* Mo2Se3Te (P3m1, no. 156), bismuth replacing molybdenum (BiMo) (next to 6 Se), substituted fraction x = 1/8: LDA (remark: doubtful) net spin magnetic moment per cell 0.000 μB, maximum spin magnetic moment on a single atom 0.000 μB
* lithium magnesium indium chloride Li6Mg5In4Cl20 (I4/mmm, no. 139): a fit to the RPA's screening (on r2SCAN's bands) range-separation parameter 1.24 Å⁻¹